First-principles data

1. Pb3SSeTe (Imm2): DFT (PBE) conventional cell volume (Z = 2) 501.2 Å³
2. CePt (Cmcm): revPBE+D3 conventional cell volume 179.1 Å³, number of formula units Z 4
3. Hg<sub>3</sub>SeTe<sub>2</sub> (I-4m2): r2SCAN meta-GGA conventional cell volume (12 atoms) 402.6 Å³
4. MgCd3Zn2Se6 (P3m1): PET-MAD-S 1.6 (machine-learned potential) conventional cell volume 316.2 Å³, number of formula units Z 1
5. Ag<sub>2</sub>ZnSiSTe<sub>3</sub> (Cm): HISS conventional cell volume (16 atoms) 437.2 Å³
6. K4Ag(CN2)2Br (Immm): r2SCAN+rVV10 conventional cell volume (24 atoms) 441.8 Å³
7. BaScCu2Si2 (P-3m1): MACE-MPA-0 (machine-learned potential) conventional cell volume 123.6 Å³, number of formula units Z 1
8. K<sub>2</sub>Po (I4/mmm): DFT (PBEsol) conventional cell volume 283.4 Å³, number of atoms in the cell 6, volume per atom 47.24 Å³
9. CoNiAs (P-62m): HSE12s (remark: doubtful: the run may have ended in a false, metastable or unconverged electronic or spin state) conventional cell volume (Z = 3) 106.3 Å³
10. ZnO: PET-OMAD-S (machine-learned potential) conventional cell volume 47.24 Å³, number of formula units Z 2
11. Na2BaP2 (I4/mmm): WC conventional cell volume 244.8 Å³, number of formula units Z 2
12. rock-salt TaC (Fm-3m): AM05 conventional cell volume (Z = 4) 87.23 Å³
13. FeCo<sub>2</sub>Pt<sub>3</sub> (Cm): DFT (PBEsol) conventional cell volume (Z = 2) 158.8 Å³
14. CsRbTc<sub>2</sub>F<sub>12</sub> (R-3m): vdW-DF-C09 conventional cell volume (hexagonal axes, 48 atoms) 782.6 Å³, volume per atom 16.30 Å³
15. β-quartz GeO<sub>2</sub> (P6<sub>2</sub>22): r2SCAN meta-GGA conventional cell volume 147.0 Å³, number of atoms in the cell 9
16. K<sub>3</sub>Ce<sub>2</sub>ThSe<sub>6</sub> (C2/m): r2SCAN+rVV10 conventional cell volume 739.2 Å³, number of formula units Z 2